Computed values

We ran PET-OMAD-S+D3(BJ) (machine-learned potential) on Al2 As2 Ga1 Sb1 [I-4m2] and found that its lowest zone-centre optic mode frequency (negative when imaginary) is 62.96 cm^-1.
When Ga3 Gd1 Ni1 Zn1 [Cmcm] is calculated with r²SCAN, the maximum local magnetic moment is 7.09 Bohr magnetons, the spontaneous magnetization is 0.00 T, the absolute spin polarisation at the Fermi level is 0.0 % and the energetic preference for ferromagnetism over the lowest-lying alternative ordering is -11 meV per magnetic atom.
We ran WC on TiSiC2 [R3m] (-1% biaxial strain in the (0001) plane) and found that its cell volume per atom is 11 Å^3/atom.
When ordered Sc0.25In0.5Ga0.25N [R-3m] is calculated with GGA-PBEsol, the cell volume per atom is 11 Å^3/atom.